Computed values

MACE-MPA-0 (machine-learned potential) run on Pd2In3 (P-3m1), -1.2% uniaxial strain along [0001] finished: lowest optical-branch frequency at the BZ center (negative for an imaginary mode) = 77.89 cm^-1
HSE06+D3 run on nickel dioxide (P63mc), -0.75% biaxial strain in the (0001) plane finished: lowest optical-branch frequency at the BZ center (negative for an imaginary mode) = 18.46 cm^-1